According to LDA, orthorhombic MnCo3Ru2 (#38) (remark: doubtful: it includes the strain energy of another functional's geometry) has an energy of mixing from MnRu5 and MnCo5 in the Amm2 structure of 16.59 meV/atom.